Computed values

According to r2SCAN meta-GGA, V2As (Cmce, orthorhombic) has a formation energy of -0.6 eV/atom.

At the r2SCAN meta-GGA level, GaSb2O6 (P42/mnm, tetragonal) shows a formation energy of -1.6 eV/atom.

At the r2SCAN meta-GGA level, CaAsO3 (P1, triclinic) shows a formation energy of -2.2 eV/atom.

At the r2SCAN meta-GGA level, Cu3ClI2 (Imm2, orthorhombic) shows a formation energy of -0.4 eV/atom.

At the r2SCAN+rVV10 level, CsRbKI3 (P21/m, monoclinic) shows a formation energy of -1.7 eV/atom.

According to DFT-LDA, PtPd2In (P4/mmm, tetragonal) has a formation energy of -0.4 eV/atom.

At the r2SCANh level, BaCu4Se3 (Cmcm, orthorhombic) shows a formation energy of -0.8 eV/atom.

According to r2SCAN meta-GGA, BaAg2Au (R3m, rhombohedral) has a formation energy of -0.4 eV/atom.

At the r2SCAN meta-GGA level, Sc2CO (R-3m) shows a formation energy of -2.1 eV/atom.

At the r2SCAN meta-GGA level, CaLaIrGe2 (C2/m, monoclinic) shows a formation energy of -0.8 eV/atom.

According to PET-OMat-S (machine-learned potential), Ta2WTi (Fm-3m, cubic) has a formation energy of 0.0 eV/atom.

According to BLYP, BaBi2 (Cmcm) has a formation energy of -0.6 eV/atom.

According to MACE-MPA-0 (machine-learned potential), Al7N5As2 (R3m, rhombohedral) has a formation energy of -1.0 eV/atom.

According to HSE06+D3, HgCdTe2 (Pnma) has a formation energy of -0.3 eV/atom.

According to MS0, SrScAgS3 (Cmcm, orthorhombic) has a formation energy of -1.6 eV/atom.

According to r2SCAN meta-GGA, a chemically disordered alloy of FeNiMnAl (I4/mmm, tetragonal) has a formation energy of -0.3 eV/atom.

According to r2SCAN+SOC, K4H3F (I4/mmm) has a formation energy of -0.9 eV/atom.

According to r2SCAN meta-GGA, Ca(BF4)2 (calcium tetrafluoroborate) (I41/acd, tetragonal) has a formation energy of -3.4 eV/atom.

According to r2SCAN meta-GGA, NaBiSn2S4 (Fmm2, orthorhombic) has a formation energy of -0.6 eV/atom.

According to r2SCAN+rVV10, CuSnP (P63/mmc, hexagonal) has a formation energy of 0.1 eV/atom.

At the r2SCAN+rVV10 level, BaZnOTe (P63mc) shows a formation energy of -1.8 eV/atom.

According to r2SCAN meta-GGA, Ga3SiCN3 (Pm, monoclinic) has a formation energy of -0.4 eV/atom.

At the SCAN level, ordered FeAl0.25Ga0.75Ge (I4mm, tetragonal) (remark: doubtful: it includes the strain energy of another functional's geometry) shows a formation energy of -0.1 eV/atom.

At the GGA-PBEsol level, TaRh (Cmcm, orthorhombic) shows a formation energy of -0.4 eV/atom.